DFT results

carbon (Fd-3m, No. 227) by MS2 -> unit cell volume (8 atoms) 44.77 Å³, volume per atom 5.596 Å³
Ni8Ga2Sb (C2/m) by PET-OMat-S (machine-learned potential) -> cell volume (22 atoms) 266.4 Å³
TaOBr2I (C2/m, No. 12) by rev-vdW-DF2 -> volume of the conventional unit cell (Z = 4) 552.8 Å³, volume per atom 27.64 Å³
silicon monotelluride (R3m, No. 160) by rev-vdW-DF2 -> unit-cell volume (hexagonal axes) 151.0 Å³, number of atoms in the cell 6
intermetallic Ti5TaIr2 (P-4m2, No. 115) by r²SCAN -> unit-cell volume 126.7 Å³, number of formula units Z 1
Ti2Sn (P63/mmc) by LDA -> conventional cell volume (6 atoms) 102.6 Å³
β-stannous selenide by rev-vdW-DF2 -> cell volume (8 atoms) 214.7 Å³
Sr2IrRhZn4 (Amm2) by PET-OMAD-S (machine-learned potential) -> cell volume V (16 atoms) 331.5 Å³, volume per atom 20.72 Å³
intermetallic Mg2MnRuAl2 (Cmmm, No. 65) by N12 -> unit cell volume 213.2 Å³, number of atoms in the cell 12
MgO (Pm-3n) by GGA-PBEsol -> volume of the conventional unit cell (Z = 6) 174.4 Å³
Eu2PBr2 (P-3m1) by r²SCAN -> volume of the unit cell 158.4 Å³, number of atoms in the cell 5, volume per atom 31.68 Å³
intermetallic NbNi2Al (P4/mmm, No. 123) by r²SCAN -> conventional cell volume 51.39 Å³, number of atoms in the cell 4, volume per atom 12.85 Å³
(SF6)7(AsF6) (Im-3m, No. 229) by rev-vdW-DF2 -> unit cell volume 1649 Å³, number of atoms in the cell 112
TiIn3N4 (Pm) by PET-OMAD-S (machine-learned potential) -> cell volume (Z = 1) 118.0 Å³
Ti2Os3P2 (R3m) by r2SCAN-L -> unit cell volume (hexagonal axes) 309.3 Å³, number of formula units Z 3
sodium gadolinium titanium oxide (NaGdTiO4) (Pbcm, No. 57) by r²SCAN -> unit cell volume 353.4 Å³, number of formula units Z 4